r²SCAN+rVV10 predicts that C18H14ClNO4 in P-1 has a m_e* (13° from a*) of 42 mₑ.